DFT results

Pd3PtB2 (Pm), (10-1) surface, slab: large / the study of adsorption in BEEF-vdW (on RPBE's structures) / Bayesian error estimate σ for the adsorption energy of hydrogen (BEEF-vdW): 0.10 eV / Bayesian error estimate σ for the adsorption energy of sulfur (BEEF-vdW): 0.10 eV / BEEF-vdW ensemble standard deviation of E_ads(H) − E_ads(S): 0.13 eV